First-principles data

Crystal & Symmetry & Method & Potential well depth ΔE of the polar state [meV per atom] & Polarisation reversal barrier [meV per atom] \\
\hline
ZnMnO2 & No. 31 & r²SCAN, an upper bound & 35.3 & 36.5 \\